{"formula": "antifluorite K2S", "xc": "vdW-DF-C09", "unit cell volume [Å³]": 393.7, "number of formula units Z": 4}
{"formula": "Hg5S4Se", "sg": "I-4m2", "xc": "r²SCAN", "unit cell volume [Å³]": 537.0, "number of formula units Z": 2, "volume per atom [Å³]": 26.85}
{"formula": "AgCo2AlTe4", "sg": "I-42m, tetragonal", "xc": "r²SCAN", "remark": "not the ground state; doubtful", "unit cell volume (Z = 2) [Å³]": 418.8}
{"formula": "AgIn3", "sg": "P4/mmm", "xc": "MACE-MPA-0 (machine-learned potential)", "unit cell volume (Z = 1) [Å³]": 97.34}
{"formula": "CaCo2Ge2", "sg": "I4/mmm, tetragonal", "xc": "GGA-PBE", "unit cell volume [Å³]": 164.1, "number of atoms in the cell": 10}
{"formula": "Rb2ZrCl2Br4", "sg": "C2/m, monoclinic", "xc": "PET-MAD-S 1.6+D3(BJ) (machine-learned potential)", "unit cell volume (18 atoms) [Å³]": 563.9}
{"formula": "Cu2ZnCl4", "sg": "P-42m, tetragonal", "xc": "HSE", "unit cell volume [Å³]": 159.1, "number of formula units Z": 1, "volume per atom [Å³]": 22.72}
{"formula": "MnCo2Ni9", "sg": "P4/mmm, tetragonal", "xc": "r²SCAN", "unit cell volume [Å³]": 130.0, "number of atoms in the cell": 12, "volume per atom [Å³]": 10.83}
{"formula": "In4BNSb4", "sg": "R3m, rhombohedral", "xc": "GGA-PBEsol", "unit cell volume (hexagonal axes) [Å³]": 805.2, "number of atoms in the cell": 30, "volume per atom [Å³]": 26.84}
{"formula": "In4PAs2Sb", "sg": "I-4, tetragonal", "xc": "r2SCAN+rVV10", "unit cell volume [Å³]": 463.1, "number of formula units Z": 2, "volume per atom [Å³]": 28.94}
{"formula": "PdSe2Br2Cl4", "sg": "P-1, triclinic", "xc": "r2SCAN+D3(BJ)", "unit cell volume (9 atoms) [Å³]": 254.4}
{"formula": "LiMnMoO4F", "sg": "P-1", "xc": "r²SCAN", "unit cell volume (Z = 2) [Å³]": 213.6}
{"formula": "Pb3CdTe3S", "sg": "Pmmm, orthorhombic", "xc": "r²SCAN", "unit cell volume [Å³]": 250.2, "number of formula units Z": 1}
{"formula": "NiMn5Ga2O12", "sg": "P-1, triclinic", "xc": "r²SCAN", "unit cell volume (20 atoms) [Å³]": 192.8, "volume per atom [Å³]": 9.640}
{"formula": "Ag2CdSnS4", "sg": "Pm, monoclinic", "xc": "DFT-LDA", "unit cell volume [Å³]": 185.7, "number of atoms in the cell": 8}
{"formula": "Na3Mg2TcO6", "sg": "C2/m, monoclinic", "xc": "r²SCAN", "unit cell volume (Z = 2) [Å³]": 256.6}